First-principles data

DFT (r2SCAN) gives Co6CaAs4 (P-6m2, hexagonal) a C11 of 260 GPa, a C12 of 81.5 GPa, a C13 of 79.9 GPa, a C33 of 209 GPa and a C44 of 82.1 GPa.
DFT (r2SCAN) predicts that Pt3Rh3Cr2 (Pmmm, orthorhombic) has a C11 of 363 GPa, a C12 of 166 GPa, a C13 of 171 GPa, a C22 of 361 GPa, a C23 of 169 GPa and a C33 of 357 GPa.
DFT (r2SCAN) predicts that Ba2HfF8 (Pnma) has a C11 of 68.0 GPa, a C12 of 29.5 GPa, a C13 of 36.6 GPa, a C22 of 97.4 GPa, a C23 of 55.2 GPa and a C33 of 134 GPa.
DFT (r2SCAN) predicts that GaInAuLa (F-43m, cubic) has a C11 of 91.8 GPa, a C12 of 62.4 GPa and a C44 of 7.9 GPa.
DFT (r2SCAN) gives Bi3(Se2O5)(SeO3)3F (P21) a C44 of 25.2 GPa, a C55 of 17.1 GPa, a C66 of 20.7 GPa, a C15 of -1.9 GPa, a C25 of -4.2 GPa and a C35 of 1.4 GPa.
DFT (r2SCAN) gives CaUO2(SeO3)2 (P-1) a C24 of 6.7 GPa, a C25 of 2.7 GPa, a C26 of -15.8 GPa, a C34 of 1.5 GPa, a C35 of 18.7 GPa and a C36 of 6.9 GPa.
r2SCAN+rVV10 predicts that Si2NCl5 (P2_1/c, monoclinic) has a C44 of 4.2 GPa, a C55 of 4.5 GPa, a C66 of 4.8 GPa, a C15 of -2.0 GPa, a C25 of -0.6 GPa and a C35 of 4.4 GPa.
DFT (r2SCAN) gives Mg2NiSn2 (C2/m) a C44 of 3.2 GPa, a C55 of 37.6 GPa, a C66 of 20.6 GPa, a C15 of -0.7 GPa, a C25 of 3.6 GPa and a C35 of -11.9 GPa.